DFT (r2SCAN) gives VNiGe (P-6m2, #187) an energy of formation of -0.3 eV/atom.